Computed values

Q: What does PET-OMAD-S (machine-learned potential) give for Sc2O2Se (space group P-3m1, trigonal)?
A: The standard entropy at 298.15 K is 105.75 J/(mol K).

Q: What does PBEsol give for EuGe2-type BaSi2 (1 GPa)?
A: The standard entropy at 298.15 K is 94.65 J/(mol K).

Q: What does PET-OMAD-S (machine-learned potential) give for CuCNSe (space group R3m)?
A: The standard entropy at 298.15 K is 118.64 J/(mol K).

Task: estimate the PBEsol result for MgLaCuP2 (space group P3m1, trigonal).
Answer: standard entropy at 298.15 K 152.15 J/(mol K)